Simulation summary

## MgAl2Se4, 2D sheet
GGA-PBEsol results
ionisation energy: 4.93 eV

## MoCoP (P21/m)
r²SCAN results
4d-projected local density of states at the Fermi level per eV per molybdenum atom: 0.57
3d-projected local density of states at the Fermi level per eV per cobalt atom: 0.50
3p-projected local density of states at the Fermi level per eV per phosphorus atom: 0.051

## chalcopyrite NaPN2 (I-42d)
diffusion Monte Carlo on cohesion (with LDA's fixed nodes) results
DMC cohesive energy: 4.32 eV atom⁻¹

## CeMn(AsO4)2 (I-4m2), at 300 K
r²SCAN+U results
a-axis lattice thermal conductivity of a single 100 nm grain: 2.1 W m-1 K-1
κL ∥ b (within one 100 nm grain): 2.1 W m-1 K-1
κL along c in a single 100 nm grain: 2.3 W m-1 K-1

## Ta2Ni9Ag (P4/mmm)
r²SCAN results
ΔHf: -0.16 eV atom⁻¹

## In(SeO3)F (P-1), 300 K
r²SCAN results
phonon thermal conductivity: 2.7 W m-1 K-1
isotopically pure κph: 2.7 W m-1 K-1
polycrystalline lattice thermal conductivity (100 nm grain size): 2.2 W m-1 K-1
phonon thermal diffusivity Dph: 1.2 mm²/s
constant-volume heat capacity: 2.27 MJ/(m³ K)
heat-capacity-weighted relative anharmonic linewidth (% of phonon frequency): 3.6

## Ag2PbPdBr8 (P2/m)
r²SCAN+rVV10 results
energy width ΔE of the hyperbolic window: 0.00 eV
mean interband ε″ (800–2500 nm): 11

## Zr6O11(011) surface (Pmm2), outermost layer O, subsurface O, 2 Zr, O, O, O, O, 2 Zr, O, O, O and O, from the bulk band edges
HSE results
CBM depth below vacuum: 2.01 eV